DFT results

Q: What does MACE-MPA-0 (machine-learned potential) give for orthorhombic Cs2PbSnBr5Cl (space group Amm2)?
A: The cell volume (20 atoms) is 828.4 Å³.